Formula; Symmetry; Method; Result
Al5IrTa2; C2/m; HSE03; "conventional cell volume 252.8 Å³; number of atoms in the cell 16"
titanium orthosilicate; Cmmm; DFT (PBE); "conventional cell volume 112.1 Å³; number of formula units Z 2; volume per atom 9.346 Å³"